NaNp4O12 in P-1, no. 2 / r²SCAN+U / formation energy per atom -2.87 eV atom⁻¹
amorphous Sn38Zn36In26 oxide / r²SCAN+rVV10 (remark: a learned potential made the glass) / constant-volume specific heat (harmonic approximation, 100 K) 0.178 J g⁻¹ K⁻¹ / constant-volume specific heat (harmonic approximation, 150 K) 0.259 J g⁻¹ K⁻¹ / constant-volume specific heat (harmonic approximation, 200 K) 0.321 J g⁻¹ K⁻¹ / constant-volume specific heat (harmonic approximation, 250 K) 0.366 J g⁻¹ K⁻¹ / constant-volume specific heat (harmonic approximation, 300 K) 0.399 J g⁻¹ K⁻¹ / constant-volume specific heat (harmonic approximation, 400 K) 0.440 J g⁻¹ K⁻¹
Cu2Ga2STe3 in C2, no. 5 / r²SCAN / cell volume per atom 24.9 Å3/atom
Ga2SiO5 in Pnma, no. 62 / MACE-MPA-0 (machine-learned potential) / Voigt–Reuss–Hill shear modulus 60.48 GPa / VRH-averaged elastic modulus E 156.3 GPa / νH 0.292 / speed of sound (longitudinal, polycrystalline) 6.854 km s⁻¹ / polycrystalline transverse sound velocity 3.712 km s⁻¹ / Debye temperature (elastic) 543.1 K